Computed values

Formula & Space group & Functional & Large-polaron binding energy for holes [meV] & Electron Fröhlich polaron binding energy [meV] \\
\hline
chalcopyrite GaAlAs$_2$ & - & r2SCAN & 9 & 7 \\
CaY$_2$O$_4$ & Fd$\bar{3}$m & r2SCAN & 303 & 176 \\